DFT results

LaPd8 in I4/mmm; r²SCAN; permittivity at 633 nm (ε1) -6.2; permittivity at 633 nm (ε2) 18
orthorhombic Ca<sub>3</sub>Mg<sub>2</sub>Ag in Cmmm; r²SCAN; permittivity at 633 nm (ε1) -6.8; permittivity at 633 nm (ε2) 6.7
tetragonal Ti<sub>4</sub>CoPd<sub>3</sub> in P4/mmm; r²SCAN; permittivity at 633 nm (ε1) -3.0; permittivity at 633 nm (ε2) 15
hexagonal Ta<sub>6</sub>CrGa<sub>2</sub> in P-62m; r²SCAN; permittivity at 633 nm (ε1) 2.1; permittivity at 633 nm (ε2) 25